compound; space group; functional; result
platinum monoboride; P6_3/mmc; r²SCAN+rVV10; "cell volume V (Z = 2) 44.83 Å³; volume per atom 11.21 Å³"
Mn2CrSbO6; P21/c; r²SCAN+U; cell volume V (Z = 2) 212.8 Å³
cadmium lutetium nitride CdLu3N; Pm-3m; TM; cell volume V (Z = 1) 102.4 Å³
cesium bismuth selenide CsBi3Se5; Pnma; SCAN; cell volume V (36 atoms) 1189 Å³
Ba4Ge3S9Cl2; P6_3; BLYP; "cell volume V 1137 Å³; number of formula units Z 2; volume per atom 31.57 Å³"
intermetallic Zr4PdHg; P4/mmm; HSE06; cell volume V (Z = 1) 127.1 Å³
BiRhTi4Sn14O40; P-1; r²SCANh; "cell volume V (Z = 1) 698.4 Å³; volume per atom 11.64 Å³"
TlGeF5; C2/c; r²SCAN; cell volume V (Z = 4) 438.2 Å³
Cu2SiO5; P-1; r²SCAN; cell volume V (Z = 8) 837.1 Å³
Nb4N2SnS; P-6m2; LDA; "cell volume V (Z = 1) 112.7 Å³; volume per atom 14.09 Å³"
Sc3SiSe2; Immm; r²SCAN; "cell volume V 246.0 Å³; number of formula units Z 2; volume per atom 20.50 Å³"
BVO4; Cmmm; rev-vdW-DF2; cell volume V (Z = 2) 100.2 Å³
CdClI; P2_1/m; HSE06+D3; "cell volume V 195.6 Å³; number of formula units Z 2"
scandium aluminum nitride Sc5AlN6; P2/m; MACE-MPA-0 (machine-learned potential); "cell volume V 132.3 Å³; number of formula units Z 1"
barium manganese platinum antimonide Ba2MnPt4Sb3; P-4m2; r²SCAN; "cell volume V 235.9 Å³; number of formula units Z 1; volume per atom 23.59 Å³"
CoPt2Zn; P4mm; SevenNet-0 (machine-learned potential); "cell volume V 55.91 Å³; number of atoms in the cell 4"
Ta6CN2; P312; rev-vdW-DF2; cell volume V (9 atoms) 120.9 Å³
In2Ga2SbAs3; P4mm; HSE06; "cell volume V 180.5 Å³; number of atoms in the cell 8"
calcium mercury arsenide CaHgAs; C2/m; r²SCAN; "cell volume V 308.4 Å³; number of atoms in the cell 12"
Al5P4As; I-4; PBE+D3(BJ); cell volume V (20 atoms) 414.2 Å³
intermetallic TiCoBi; F-43m; r²SCAN; cell volume V (12 atoms) 214.8 Å³
Ta2Fe3Ga; P63/mmc; r²SCAN; "cell volume V 162.8 Å³; number of atoms in the cell 12"
Co3Pt2Si10; C2/m; r²SCAN; cell volume V (30 atoms) 413.4 Å³
ZrVF6; Fm-3m; PET-OMat-S (machine-learned potential); "cell volume V 566.6 Å³; number of atoms in the cell 32"